At the PBEsol, with HSE06's band energies level, AgAl$_{3}$As$_{2}$Se$_{2}$ in #115 shows an acoustic phonons' share of the holes' resistance, to the nearest 5% of 5 %, a momentum relaxation time of holes of 34 fs, a hole mobility along c, where the crystal is tetragonal, trigonal or hexagonal of 50 cm²/(V s), a hole mobility from full matrix elements, along the best axis of 63 cm²/(V s), a size of the Seebeck coefficient with 10¹⁸ holes per cm³, by that model of 460 μV/K and a holes' density-of-states mass on HSE06's bands of 0.84 mₑ. According to PBEsol, with HSE06's band energies, GaAlTeSe in #186 (carriers: holes) has an acoustic phonons' share of the holes' resistance, to the nearest 5% of 20 % and a holes' density-of-states mass on HSE06's bands of 1.13 mₑ.